First-principles data

## Ag2ZnSiTe4 [I-4], interstitial S
the study of a defect in DD-RSH-CAM (with r2SCAN+rVV10's lattice and size correction) results
defect's acceptor level by DD-RSH-CAM, above the valence-band top: 1.82 eV
defect's deepest level by DD-RSH-CAM, from the nearer band edge: 0.13 eV